Calculated properties

We ran hybrid DFT (HSE06) on a (111)-oriented L12 Rh3V surface (4.3 Å thick) and found that its calculated band gap is 0.0 eV.
We ran DFT (PBEsol) on RuZr3C [P4/mmm] and found that its shear modulus is 82 GPa and its Young's modulus is 213 GPa.